Calculated properties

| formula | symmetry | method | result |
|---|---|---|---|
| BaAg₂Se₂ | #139 | r2SCAN+rVV10 | mean Ag Bader volume 19.5 Å³; mean Ba Bader volume 26.9 Å³; mean Se Bader volume 28.4 Å³ |
| NaAgCu₂F₈ | #82 | r2SCAN+U | mean Na Bader volume 8.8 Å³; mean Ag Bader volume 15.4 Å³; mean Cu Bader volume 9.8 Å³; mean F Bader volume 13.0 Å³ |
| Y₆CuTe₅ | #12 | r2SCAN+rVV10 | mean Y Bader volume 17.2 Å³; mean Cu Bader volume 33.9 Å³; mean Te Bader volume 40.8 Å³ |
| Sr₃LaPt₈ | #160 | r2SCAN meta-GGA | mean Sr Bader volume 16.5 Å³; mean La Bader volume 20.0 Å³; mean Pt Bader volume 21.2 Å³ |